monoclinic hafnium oxide (space group P21/c, no. 14), interstitial Mo by hybrid DFT (HSE06) (remark: further charges may be stable) → (6+/5+) transition level above the valence band 0.31 eV, (6+/5+) transition level below the conduction band 5.41 eV, (5+/4+) transition level above the valence band 1.26 eV, (5+/4+) transition level below the conduction band 4.46 eV, (4+/3+) transition level above the valence band 1.89 eV, (4+/3+) transition level below the conduction band 3.83 eV
Ba3Zr2O7 (space group I4/mmm), Zr on Ba's site, site 4e at 0 0 0.19 by r2SCAN with HSE06 band edges (remark: further charges may be stable) → (2+/+) double donor level above the valence band 4.10 eV, (2+/+) double donor level below the conduction band 0.58 eV
Al2CS (space group P-4m2, no. 115), C-on-S antisite defect by hybrid DFT (HSE06) → (0/−) acceptor level above the valence band 0.46 eV, (0/−) acceptor level below the conduction band 0.73 eV
strontium titanate (space group P4mm, no. 99), O self-interstitial by r2SCAN with HSE06 band edges (remark: further charges may be stable; By its imaginary polar vibration the perfect crystal would distort at 0 K, and these numbers are for the undistorted form) → (0/2−) transition level above the valence band 2.07 eV, (0/2−) transition level below the conduction band 1.29 eV
In2ZnAg2S5 (space group Cm, no. 8), Ag-on-Zn antisite defect by r2SCAN with HSE06 band edges → (0/−) acceptor level above the valence band 0.20 eV, (0/−) acceptor level below the conduction band 1.04 eV
ZrIn3Sc3Se8 (space group R-3m, no. 166), Hf at the Sc position by r2SCAN+rVV10 with HSE06 band edges → (+/0) donor level above the valence band 0.28 eV, (+/0) donor level below the conduction band 0.01 eV
Bi2Mo3O12 (space group P21/c), Nb on Mo's site, site 4e at 0.42 0.65 0.11 by DD-RSH-CAM (remark: further charges may be stable) → (2+/−) transition level above the valence band 1.51 eV, (2+/−) transition level below the conduction band 2.97 eV
Ac3Si2S8I (space group C2/c, no. 15), vacant Si site by hybrid DFT (HSE06) (remark: further charges may be stable) → (2−/4−) transition level above the valence band 2.69 eV, (2−/4−) transition level below the conduction band 1.32 eV
3R-molybdenum sulfide selenide, F at the Se position by r2SCAN+rVV10 with HSE06 band edges → (+/0) donor level above the valence band 0.66 eV, (+/0) donor level below the conduction band 0.71 eV, (0/−) acceptor level above the valence band 1.17 eV, (0/−) acceptor level below the conduction band 0.20 eV
KNa2O2H (space group I4mm, no. 107), vacant K site by r2SCAN with HSE06 band edges (remark: further charges may be stable) → (0/−) acceptor level above the valence band 1.28 eV, (0/−) acceptor level below the conduction band 2.56 eV
LaSiO glass (atomic ratio La:Si:O = 18.2:18.2:63.6), S at the O position, site-averaged by DFT (r2SCAN) (remark: the same calculation in HSE06 failed its lab check; a learned potential made the glass) → (2+/+) double donor level above the valence band 1.54 eV, (+/0) donor level above the valence band 0.60 eV, (0/−) acceptor level above the valence band 4.67 eV, (2+/0) transition level above the valence band 1.07 eV
TiScSbO6 (space group P-31c, no. 163), interstitial H by hybrid DFT (HSE06) (remark: further charges may be stable) → (+/0) donor level above the valence band 3.79 eV, (+/0) donor level below the conduction band 0.64 eV